Simulation summary

MgCoGe$_{2}$ in Cmcm by r²SCAN => σ$_{abs}$/V for a small spherical nanoparticle in water at λ = 400–700 nm 10 μm²/μm³, σ$_{abs}$/V for a small spherical nanoparticle in water at λ = 700–1350 nm 4.5 μm²/μm³
Hf3TiS8 in R-3m, sheet, 2 layers by TASK => CBM depth below vacuum 5.34 eV